Calculated properties

cubic strontium calcium yttrium oxide (SrCaY4O8) (space group F-43m, cubic) by DFT-HSE06 => bulk modulus 118 GPa
Mg2ZrAlB8 (space group P2/m) by DFT-r2SCAN => bulk modulus 177 GPa
Ta4NbRu5 (space group P4/mmm) by DFT-r2SCAN => bulk modulus 252 GPa
Sr3Cu2Fe2O5S2 (space group I4/mmm) by DFT-r2SCAN => bulk modulus 105 GPa
monoclinic Ti6C3O2N (space group C2/m, monoclinic) by DFT-r2SCAN => bulk modulus 253 GPa
cubic NiPdCuZn intermetallic (space group F-43m, cubic) by DFT-r2SCAN => bulk modulus 175 GPa
trigonal nickel zinc germanide (Ni2Zn2Ge) (space group P-3m1, trigonal) by DFT-r2SCAN => bulk modulus 139 GPa
rhombohedral SrPdCu2Ga4 intermetallic (space group R-3m, rhombohedral) by DFT-r2SCAN => bulk modulus 76 GPa
rhombohedral nickel iridium fluoride (NiIrF6) (space group R-3, rhombohedral) by r²SCAN+U => bulk modulus 44 GPa
CaTi8S16 (space group P-3m1) by r²SCAN+rVV10 => bulk modulus 46 GPa
monoclinic Cu2Ga2Te3Se (space group C2, monoclinic) by DFT-r2SCAN => bulk modulus 58 GPa
orthorhombic Cu4GaSn intermetallic (space group Cmcm, orthorhombic) by DFT-r2SCAN => bulk modulus 122 GPa